formula	symmetry	theory	cell volume V (Z = 4) [Å³]
FeNiRh<sub>4</sub>S<sub>8</sub>	F-43m	PBEsol	865.3